Calculated properties

formula; space group; method; result
sodium silver molybdenum oxide (NaAgMoO₄); Pnma; DFT (r2SCAN); "electron Fröhlich parameter α_e 3.16; stabilisation energy of the electron polaron 118 meV; electron polaron effective mass 1.7 m₀; Fröhlich α (holes) 6.04; mean longitudinal optical phonon energy 36 meV"
alpha-lithium oxide; -; DFT (r2SCAN); "electron Fröhlich parameter α_e 1.98; stabilisation energy of the electron polaron 185 meV; electron polaron effective mass 0.77 m₀; Fröhlich α (holes) 4.24; hole polaron binding energy 410 meV; h⁺ polaron eff. mass 8.1 m₀"
Ag₂CuAsO₄; P1; DFT (r2SCAN); "electron Fröhlich parameter α_e 1.87; stabilisation energy of the electron polaron 59 meV; Fröhlich α (holes) 2.96; hole polaron binding energy 97 meV; h⁺ polaron eff. mass 6.0 m₀; mean longitudinal optical phonon energy 32 meV"
potassium cadmium oxide (K₂CdO₂); Pbcn; DFT (r2SCAN); "electron Fröhlich parameter α_e 2.65; stabilisation energy of the electron polaron 99 meV; electron polaron effective mass 0.71 m₀; mean longitudinal optical phonon energy 36 meV"
AgZnAsS₃; Cc; DFT (r2SCAN); "electron Fröhlich parameter α_e 0.924; stabilisation energy of the electron polaron 26 meV; electron polaron effective mass 0.65 m₀; Fröhlich α (holes) 1.36; hole polaron binding energy 39 meV; h⁺ polaron eff. mass 1.6 m₀"
LiGeTaO₅; P2₁/c; DFT (r2SCAN); "electron Fröhlich parameter α_e 3.55; stabilisation energy of the electron polaron 279 meV; electron polaron effective mass 3.5 m₀; Fröhlich α (holes) 6.13; mean longitudinal optical phonon energy 75 meV"
lithium metagermanate (Li₂GeO₃); Cmc2₁; DFT (r2SCAN); "electron Fröhlich parameter α_e 1.83; stabilisation energy of the electron polaron 155 meV; electron polaron effective mass 0.76 m₀; Fröhlich α (holes) 4.72; hole polaron binding energy 419 meV; h⁺ polaron eff. mass 16 m₀"
SrCaTi2Ge2O10; P21; DFT (r2SCAN); "electron Fröhlich parameter α_e 3.27; stabilisation energy of the electron polaron 262 meV; Fröhlich α (holes) 5.69; mean longitudinal optical phonon energy 77 meV"
BaSbAsO₆; P312; DFT (r2SCAN); "electron Fröhlich parameter α_e 2.34; stabilisation energy of the electron polaron 128 meV; electron polaron effective mass 0.72 m₀; mean longitudinal optical phonon energy 53 meV"
Bi₂InS₄Cl; C2/m; r2SCAN+rVV10 and r2SCAN; "electron Fröhlich parameter α_e 1.01; stabilisation energy of the electron polaron 28 meV; electron polaron effective mass 0.33 m₀; mean longitudinal optical phonon energy 28 meV"
indium aluminum phosphide (In₂AlP₃); I4̄m2; DFT (r2SCAN); "electron Fröhlich parameter α_e 0.180; stabilisation energy of the electron polaron 8.2 meV; electron polaron effective mass 0.15 m₀; Fröhlich α (holes) 0.309; hole polaron binding energy 14 meV; h⁺ polaron eff. mass 0.45 m₀"
YBi₂O₄Br; P4/mmm; DFT (r2SCAN); "electron Fröhlich parameter α_e 1.40; stabilisation energy of the electron polaron 63 meV; electron polaron effective mass 0.34 m₀; Fröhlich α (holes) 2.76; hole polaron binding energy 128 meV; mean longitudinal optical phonon energy 44 meV"
CuGa₂AsSe₂; Cmc2₁; DFT (r2SCAN); "electron Fröhlich parameter α_e 0.106; stabilisation energy of the electron polaron 3.0 meV; electron polaron effective mass 0.071 m₀; mean longitudinal optical phonon energy 28 meV"
cesium copper oxide (CsCuO₂); Cmcm; DFT (r2SCAN); "electron Fröhlich parameter α_e 7.45; mean longitudinal optical phonon energy 24 meV"
TbH₂Br; R3̄m; r2SCAN+rVV10 and r2SCAN; "electron Fröhlich parameter α_e 1.06; stabilisation energy of the electron polaron 87 meV; electron polaron effective mass 0.83 m₀; Fröhlich α (holes) 0.722; hole polaron binding energy 58 meV; h⁺ polaron eff. mass 0.33 m₀"
Mg2CdZn2Se5; Imm2; r2SCAN+rVV10 and r2SCAN; "electron Fröhlich parameter α_e 0.527; stabilisation energy of the electron polaron 17 meV; electron polaron effective mass 0.18 m₀; Fröhlich α (holes) 1.20; hole polaron binding energy 40 meV; h⁺ polaron eff. mass 0.82 m₀"
CaAgSeF; P4/nmm; DFT (r2SCAN); "electron Fröhlich parameter α_e 1.70; stabilisation energy of the electron polaron 48 meV; electron polaron effective mass 0.41 m₀; mean longitudinal optical phonon energy 27 meV"
strontium tetrachloroaluminate (SrAl₂Cl₈); I4₁/acd; r2SCAN+rVV10 and r2SCAN; "electron Fröhlich parameter α_e 2.52; stabilisation energy of the electron polaron 71 meV; electron polaron effective mass 0.74 m₀; Fröhlich α (holes) 12.9; mean longitudinal optical phonon energy 27 meV"
bixbyite In2O3; Ia-3; DFT (r2SCAN); "electron Fröhlich parameter α_e 0.872; stabilisation energy of the electron polaron 61 meV; electron polaron effective mass 0.24 m₀; Fröhlich α (holes) 5.29; mean longitudinal optical phonon energy 69 meV"
Sr₂Ti₄O₉F₂; C2/m; DFT (r2SCAN); "electron Fröhlich parameter α_e 4.50; stabilisation energy of the electron polaron 368 meV; Fröhlich α (holes) 4.90; hole polaron binding energy 413 meV; mean longitudinal optical phonon energy 78 meV"
sanbornite (barium disilicate); -; DFT (r2SCAN); "electron Fröhlich parameter α_e 3.20; stabilisation energy of the electron polaron 158 meV; electron polaron effective mass 0.95 m₀; Fröhlich α (holes) 9.73; mean longitudinal optical phonon energy 47 meV"
ordered In₀.₅Ga₀.₂₅Al₀.₂₅Te; C2; r2SCAN+rVV10 and r2SCAN; "electron Fröhlich parameter α_e 0.584; stabilisation energy of the electron polaron 8.2 meV; electron polaron effective mass 0.33 m₀; mean longitudinal optical phonon energy 14 meV"
cadmium beryllium selenide (CdBeSe₂); Cm; DFT (r2SCAN); "electron Fröhlich parameter α_e 0.515; stabilisation energy of the electron polaron 17 meV; electron polaron effective mass 0.20 m₀; Fröhlich α (holes) 0.941; hole polaron binding energy 32 meV; h⁺ polaron eff. mass 0.56 m₀"
BaBS₃; P1; r2SCAN+rVV10 and r2SCAN; "electron Fröhlich parameter α_e 3.35; stabilisation energy of the electron polaron 78 meV; electron polaron effective mass 2.6 m₀; Fröhlich α (holes) 4.08; hole polaron binding energy 98 meV; mean longitudinal optical phonon energy 22 meV"
strontium calcium tungsten nitride (SrCa₂WN₄); Pmn2₁; DFT (r2SCAN); "electron Fröhlich parameter α_e 1.64; stabilisation energy of the electron polaron 98 meV; electron polaron effective mass 1.1 m₀; mean longitudinal optical phonon energy 59 meV"
Y2O3; R-3c; DFT (r2SCAN); "electron Fröhlich parameter α_e 1.95; stabilisation energy of the electron polaron 148 meV; electron polaron effective mass 0.81 m₀; mean longitudinal optical phonon energy 74 meV"
InAlSe3; Cmc21; r2SCAN+rVV10 and r2SCAN; "electron Fröhlich parameter α_e 0.622; stabilisation energy of the electron polaron 17 meV; electron polaron effective mass 0.23 m₀; Fröhlich α (holes) 1.31; hole polaron binding energy 36 meV; h⁺ polaron eff. mass 0.97 m₀"
strontium bismuth phosphide (Sr₃BiP); Pnma; r2SCAN+rVV10 and r2SCAN; "electron Fröhlich parameter α_e 0.802; stabilisation energy of the electron polaron 14 meV; electron polaron effective mass 0.17 m₀; Fröhlich α (holes) 1.52; hole polaron binding energy 27 meV; h⁺ polaron eff. mass 0.70 m₀"
rubidium aluminum sulfide (Rb₄Al₂S₅); Pna2₁; r2SCAN+rVV10 and r2SCAN; "electron Fröhlich parameter α_e 2.54; stabilisation energy of the electron polaron 59 meV; electron polaron effective mass 0.56 m₀; Fröhlich α (holes) 10.6; mean longitudinal optical phonon energy 22 meV"
Bi₂OF₄; C2/c; DFT (r2SCAN); "electron Fröhlich parameter α_e 4.11; stabilisation energy of the electron polaron 213 meV; electron polaron effective mass 3.4 m₀; Fröhlich α (holes) 7.86; mean longitudinal optical phonon energy 49 meV"
Ge₂ON₂; Cmc2₁; DFT (r2SCAN); "electron Fröhlich parameter α_e 0.915; stabilisation energy of the electron polaron 75 meV; electron polaron effective mass 0.38 m₀; Fröhlich α (holes) 2.56; hole polaron binding energy 217 meV; mean longitudinal optical phonon energy 81 meV"
lanthanum copper aluminum sulfide (La₂CuAlS₅); Cmc2₁; DFT (r2SCAN); "electron Fröhlich parameter α_e 1.63; stabilisation energy of the electron polaron 54 meV; electron polaron effective mass 1.1 m₀; Fröhlich α (holes) 1.84; hole polaron binding energy 62 meV; h⁺ polaron eff. mass 1.5 m₀"